Simulation summary

According to LDA, Sn4TeS7 (P3m1) has a cell volume of 273.8 Å³, a number of formula units Z of 1 and a volume per atom of 22.82 Å³.
According to r²SCAN, CaNi₄Sn₂Y (P6̄m2, no. 187) has a cell volume of 148.6 Å³ and a number of atoms in the cell of 8.
At the AM05 level, AlHf₄Ni (I422, no. 97) shows a cell volume (12 atoms) of 221.0 Å³ and a volume per atom of 18.41 Å³.
At the r²SCAN level, B₆N₃PSb₂ (P3m1, no. 156) shows a cell volume of 126.6 Å³, a number of formula units Z of 1 and a volume per atom of 10.55 Å³.
At the PBEsol level, Fe₂Hf₃Ni (P4/mmm, no. 123) shows a cell volume (6 atoms) of 90.53 Å³.
At the HISS level, Ba2Cd2Au4ZnAg (C222) shows a cell volume of 503.7 Å³ and a number of atoms in the cell of 20.
At the PET-OMat-S (machine-learned potential) level, CuGa5Te8 (P-42m) shows a cell volume of 437.9 Å³ and a number of atoms in the cell of 14.
According to optB88-vdW, Ni4AuAgSn4 (Pm) has a cell volume of 175.3 Å³, a number of formula units Z of 1 and a volume per atom of 17.53 Å³.
At the r²SCAN level, CaMgO₅Sc₂ (Cmcm, no. 63) shows a cell volume of 409.3 Å³ and a number of formula units Z of 4.
According to LDA, CdHgTe₃Zn (P3m1, no. 156) has a cell volume (Z = 1) of 187.2 Å³.
According to LDA, AgCoSe₂ (I4̄2d, no. 122) has a cell volume (Z = 4) of 323.4 Å³.
At the r2SCAN+rVV10 level, Ca₇N₂TeTl₂ (Cmmm, no. 65) shows a cell volume of 561.1 Å³ and a number of formula units Z of 2.